1. KMg2HTe2 in P4/mmm: G0W0 from r2SCAN (with r2SCAN's spin-orbit coupling added) computed direct QP gap (G₀W₀+SOC) 3.46 eV, computed energy difference between the lowest direct and fundamental quasiparticle gaps (G₀W₀ including spin–orbit coupling) 0.12 eV